First-principles data

At the r2SCAN level, the 57Fe Mössbauer spectrum of TlFeC3O4N in P213, #198 shows a Fe isomer shift δ (vs. α-Fe) of -0.35 mm/s, a Fe Mössbauer ΔEQ of 0.22 mm/s, a Vzz(Fe) of 1.31 ×10²¹ V/m² and an asymmetry parameter of the electric field gradient at Fe of 0.00.